Crystal	Space group	Method	Remark	Result
Ni$_5$Pr	P6/mmm	optB86b-vdW	-	cell volume V 83.40 Å³; number of atoms in the cell 6; volume per atom 13.90 Å³
B3 ZnO	-	rigid-ion Morse (force field)	-	cell volume V 93.24 Å³; number of atoms in the cell 8
LaVO4	P21/c	HSE06+D3	-	cell volume V 323.8 Å³; number of formula units Z 4
Cd$_4$Te$_3$Se	Pmm2	DFT (r2SCAN)	-	cell volume V 268.3 Å³; number of formula units Z 1; volume per atom 33.54 Å³
Pt3Au2Cu	P-3m1	HSEsol	-	cell volume V (Z = 1) 89.93 Å³
CaZnSiO$_4$·H$_2$O	Cc	r2SCAN+rVV10	-	cell volume V 422.4 Å³; number of formula units Z 4; volume per atom 10.56 Å³
Cd₂HgSSeTe	C2	DFT (PBEsol)	doubtful: it relaxed to a cell whose proportions differ from the given one's by over 8%	cell volume V 698.2 Å³; number of formula units Z 4
Be$_4$HgS$_3$Se$_2$	Imm2	DFT (PBEsol)	-	cell volume V (20 atoms) 343.9 Å³; volume per atom 17.19 Å³
V$_2$ThCaO$_8$	I$\bar{4}$m2	DFT (r2SCAN)	-	cell volume V (Z = 2) 340.6 Å³
Co$_2$ScYMg	I$\bar{4}$m2	SevenNet-0 (machine-learned potential)	-	cell volume V (10 atoms) 186.8 Å³
Hf$_3$S$_5$Se	R3	r2SCAN+rVV10	-	cell volume V (hexagonal axes) 616.1 Å³; number of atoms in the cell 27
V$_2$NbTa$_3$N$_6$	P321	DFT (PBE)	-	cell volume V 130.0 Å³; number of formula units Z 1; volume per atom 10.83 Å³
Pd$_2$BaPSb	P4mm	PET-MAD-S 1.6 (machine-learned potential)	-	cell volume V (5 atoms) 117.3 Å³
U$_2$N$_2$Se	P$\bar{3}$m1	DFT (PBEsol)	-	cell volume V 83.21 Å³; number of formula units Z 1; volume per atom 16.64 Å³
hexagonal FeGe	-	DFT (r2SCAN)	-	cell volume V (Z = 3) 88.02 Å³; volume per atom 14.67 Å³
Li$_3$N	P6/mmm	DFT (r2SCAN)	-	cell volume V 43.52 Å³; number of formula units Z 1